{"compound": "C7H11MnN2O4P", "space_group": "P21", "method": "r2SCAN+rVV10", "volume of the conventional unit cell [Å³]": 477.4, "number of atoms in the cell": 52, "volume per atom [Å³]": 9.180}
{"compound": "Ti2ZrWN4", "space_group": "Pmm2", "method": "SevenNet-l3i5 (machine-learned potential)", "volume of the conventional unit cell [Å³]": 83.31, "number of formula units Z": 1}
{"compound": "CsRb", "space_group": "P21/m", "method": "PET-MAD-S 1.6 (machine-learned potential)", "unit cell volume (4 atoms) [Å³]": 431.9}
{"compound": "GaInAsSb", "space_group": "Pmm2", "method": "PET-OMat-S (machine-learned potential)", "volume of the conventional unit cell (4 atoms) [Å³]": 119.4, "volume per atom [Å³]": 29.86}